Calculated properties

When RbHg2TcBr8 [P-1] is calculated with r²SCAN+rVV10, the mean Bader basin volume (Rb) is 29.9 Å³, the mean Bader basin volume (Hg) is 23.5 Å³, the mean Bader basin volume (Tc) is 14.4 Å³ and the mean Bader basin volume (Br) is 34.9 Å³.

When Mg3In [R-3m] is calculated with r²SCAN, the resistivity times mean free path along worst axis is 13.2 ×10⁻¹⁶ Ω m².

We ran the Bethe-Salpeter equation (on r²SCAN's bands) on monoclinic Sr5Ti2N6 [C2/c] and found that its binding energy of the lowest singlet exciton by the Bethe-Salpeter equation is 0.509 eV, its height of the lowest singlet exciton above the lowest triplet is 64.1 meV, its best-polarised oscillator strength of the first bright exciton is 0.5 per nm³, its total oscillator strength of the first bright exciton is 0.16 per nm³ and its height of the first bright exciton above the lowest singlet is 321 meV.

We ran derived from HSE06, and from the study of self-trapping (r²SCAN, with the carrier's self-interaction removed), with any spin-orbit correction on monoclinic RbNaLiTlF6 [C2/c] and found that its computed band gap, with any spin-orbit shift, less the depth of the self-trapped electron's level is 2.12 eV.

We ran r²SCAN on Li4Be3(AsO4)3Cl [P-43n] (at 600 K) and found that its cubic forces at classical thermal displacements percent of harmonic is 23, its four phonon percent of heat carrying phonons scattering is 10 and its tunnelling percent of conductivity is 10.

We ran HSE on orthorhombic CH4I [Ama2] and found that its computed band gap is 0.0 eV.

When tetragonal FeV2O6 [P4_2nm] is calculated with r²SCAN+U, the hole mass (in the ab plane) is 6.8 m_e.

When cubic Na (sodium) [Im-3m] is calculated with rVV10, the lattice constant a is 4.130 Å. Experiment gives it a = 4.23 Å (bcc, near the 23 K martensitic transition).

When La6SiAs2S3 [C2/m] is calculated with r²SCAN+rVV10, the reflectance (450 nm) is 29 %, the reflectance (550 nm) is 26 %, the reflectance (633 nm) is 23 % and the reflectance (650 nm) is 23 %.

When monoclinic HfMoSn2Se8 [C2/m] (biaxial ε∥ = -1.5%, (010) plane) is calculated with r²SCAN+rVV10, the magnetic moment is 0.2 μB/atom.

We ran r²SCAN on Ir4Zn2GaGe [P4/mmm] and found that its quadrupole coupling size (Ge) is 1.25 MHz and its highest NQR line (Ge) is 0.209 MHz.

We ran r²SCAN with HSE06's shift on amorphous indium-germanium-tellurium (10 at.% In, 34 at.% Ge and 56 at.% Te) (remark: a learned potential made the glass; this method failed a lab check: Tauc gap, between like materials) and found that its computed Tauc gap is 0.480 eV.

We ran HSE on KPtO3 [R-3] and found that its sizes of the largest moments within atomic spheres (Pt) is 0.32 μB and its sizes of the largest moments within atomic spheres (O) is 0.19 μB.

When Na3Ca2TeO6 [C2/m] is calculated with r²SCAN, the nearest neighbours (Te–O) is 2.08 Å, the nearest neighbours (Ca–O) is 2.34 Å and the nearest neighbours (Na–O) is 2.39 Å.

When I222 Ag2BaSnSe4(010) on R-3m KPrS2(0001) is calculated with r²SCAN+rVV10 with HSE06 band edges (remark: 4f levels left out), the valence offset (film less substrate) is -0.514 eV and the conduction offset (film less substrate) is -2.72 eV.

When monoclinic Ti3TaZn [C2/m] is calculated with r²SCAN, the states at the Fermi level per eV per atom of its element (Ti 3d) is 0.91, the states at the Fermi level per eV per atom of its element (Ta 5d) is 0.78 and the states at the Fermi level per eV per atom of its element (Zn 3d) is 0.015.